compound; symmetry; system; functional; remark; highest-frequency Γ mode without LO–TO splitting [cm⁻¹]
Hf3In3Al2; P-62m; -; PBEsol; without LO-TO splitting; 297
BiIn; P4/nmm; +1.6% (001) biaxial strain; r2SCAN; "doubtful: it relaxed to a cell whose proportions differ from the given one's by over 8%; without LO-TO splitting"; 131